{"formula": "Ag2Cu2La", "sg": "I4/mmm, no. 139", "xc": "r²SCAN", "reflectivity for light of wavelength 450 nm [%]": 51, "reflectivity for light of wavelength 550 nm [%]": 52, "reflectivity for light of wavelength 633 nm [%]": 69, "reflectivity for light of wavelength 650 nm [%]": 71}
{"formula": "Y2Cu5Al5", "sg": "Pmmm", "xc": "r²SCAN", "reflectivity for light of wavelength 450 nm [%]": 54, "reflectivity for light of wavelength 550 nm [%]": 54, "reflectivity for light of wavelength 633 nm [%]": 53, "reflectivity for light of wavelength 650 nm [%]": 53}
{"formula": "Ga2Ni6Sc3", "sg": "Im-3m, no. 229", "xc": "r²SCAN", "reflectivity for light of wavelength 450 nm [%]": 61, "reflectivity for light of wavelength 550 nm [%]": 63, "reflectivity for light of wavelength 633 nm [%]": 70, "reflectivity for light of wavelength 650 nm [%]": 70}
{"formula": "Ga2CoFe", "sg": "P4/mmm, no. 123", "xc": "r²SCAN", "reflectivity for light of wavelength 450 nm [%]": 42, "reflectivity for light of wavelength 550 nm [%]": 41, "reflectivity for light of wavelength 633 nm [%]": 50, "reflectivity for light of wavelength 650 nm [%]": 51}
{"formula": "PtPdGe2", "sg": "Pmc21, no. 26", "xc": "r²SCAN", "reflectivity for light of wavelength 450 nm [%]": 53, "reflectivity for light of wavelength 550 nm [%]": 54, "reflectivity for light of wavelength 633 nm [%]": 52, "reflectivity for light of wavelength 650 nm [%]": 52}
{"formula": "Ba2AgIn3Ge4", "sg": "P-4m2", "xc": "r²SCAN", "reflectivity for light of wavelength 450 nm [%]": 54, "reflectivity for light of wavelength 550 nm [%]": 54, "reflectivity for light of wavelength 633 nm [%]": 53, "reflectivity for light of wavelength 650 nm [%]": 52}
{"formula": "Ga3Ir4ZrCa2", "sg": "P-4m2, no. 115", "xc": "r²SCAN", "reflectivity for light of wavelength 450 nm [%]": 43, "reflectivity for light of wavelength 550 nm [%]": 50, "reflectivity for light of wavelength 633 nm [%]": 53, "reflectivity for light of wavelength 650 nm [%]": 53}
{"formula": "La3MgNi8", "sg": "R3m", "xc": "r²SCAN", "reflectivity for light of wavelength 450 nm [%]": 53, "reflectivity for light of wavelength 550 nm [%]": 55, "reflectivity for light of wavelength 633 nm [%]": 55, "reflectivity for light of wavelength 650 nm [%]": 56}